Computed values

We ran r2SCAN on Y2PdAl3 (space group P6_3/mmc, hexagonal) and found that its volume of the unit cell (12 atoms) is 234.4 Å³. We ran r2SCAN on LiBaGaBi2 (space group I-4m2, tetragonal) and found that its cell volume (10 atoms) is 299.4 Å³. We ran r2SCAN on WCoRu2 (space group Cmcm, orthorhombic) and found that its cell volume (Z = 4) is 211.2 Å³. We ran PBEsol on Al2BP3 (space group P3m1) and found that its unit cell volume is 104.5 Å³, its number of atoms in the cell is 6 and its volume per atom is 17.42 Å³. When CsYTe3O8 (space group R-3) is calculated with RPBE, the unit cell volume (hexagonal axes) is 1505 Å³ and the number of formula units Z is 6. We ran BEEF-vdW on NbRhAs (space group Pnma, orthorhombic) and found that its conventional cell volume (12 atoms) is 188.7 Å³. We ran optB88-vdW on CaAuZn2Ge (space group I4mm, tetragonal) and found that its unit cell volume is 197.6 Å³ and its number of atoms in the cell is 10. We ran r2SCAN on Ti2AuIn (space group P4/mmm) and found that its cell volume V (4 atoms) is 71.56 Å³ and its volume per atom is 17.89 Å³. When GeBi2S2Te2 (space group I-4m2, tetragonal) is calculated with r2SCAN, the cell volume (Z = 2) is 418.4 Å³. We ran MACE-MPA-0 (machine-learned potential) on Mg2PtO4 (space group Cmmm, orthorhombic) and found that its cell volume V (14 atoms) is 161.2 Å³. We ran PBE on CaRu2Ge2 (space group Fddd, orthorhombic) and found that its unit cell volume is 792.8 Å³ and its number of formula units Z is 8. We ran r2SCAN on CuZnAl (space group F-43m, cubic) and found that its cell volume (12 atoms) is 185.8 Å³.